DFT results

Task: estimate the r2SCAN meta-GGA result for NdOBr (#129).
Answer: electronic permittivity 4.07, ionic permittivity 7.70, refractive index 2.02, birefringence 0.131, reflectance below the gap 0.114 and electronic polarisability 7.96 Å³ per formula unit

Q: What does HSE06 hybrid DFT give for Zn2Fe2OTe3 (P-4m2)?
A: The electronic permittivity is 7.93, the refractive index is 2.82, the birefringence is 0.007, the reflectance below the gap is 0.227 and the electronic polarisability is 30.5 Å³ per formula unit.

Q: What does r2SCAN+U and HSE06 give for Na4FeO3 (#9)?
A: The electronic permittivity is 2.98, the ionic permittivity is 4.84, the refractive index is 1.73, the birefringence is 0.084, the reflectance below the gap is 0.071 and the electronic polarisability is 11.2 Å³ per formula unit.

Task: estimate the r2SCAN and r2SCAN+rVV10 result for BaZnGeSe4 (#40).
Answer: electronic permittivity 5.66, ionic permittivity 3.49, refractive index 2.38, birefringence 0.255, reflectance below the gap 0.166 and electronic polarisability 29.0 Å³ per formula unit